Task: estimate the r²SCAN + SOC result for n-type carriers in ScCuSi (space group Pnma, #62) (remark: The undoped crystal's own electrons and holes change the coefficient by 10 μV/K or more up to 10²¹ per cm³ at 300 K, up to 10²¹ at 600 K and up to 10²¹ at 900 K, and the second set's often at heavier doping and lower temperature too. Those values, of which some even have their sign reversed, hang on the overlap, and on giving electrons and holes the same relaxation time. r2SCAN can close a real gap. HSE06 gives these bands no gap).
Answer: highest power factor normalised by the relaxation time at 300 K 0.0068 ×10¹⁰ W/(m K² s), highest power factor normalised by the relaxation time at 600 K 0.47 ×10¹⁰ W/(m K² s) and highest power factor normalised by the relaxation time at 900 K 0.90 ×10¹⁰ W/(m K² s)

Task: estimate the r²SCAN + SOC result for holes in KAsOF4 (space group P21/c) (remark: The holes are so heavy that they may hop rather than move in bands, which the calculation assumes).
Answer: highest power factor normalised by the relaxation time at 300 K 4.6 ×10¹⁰ W/(m K² s), highest power factor normalised by the relaxation time at 600 K 4.4 ×10¹⁰ W/(m K² s) and highest power factor normalised by the relaxation time at 900 K 4.5 ×10¹⁰ W/(m K² s)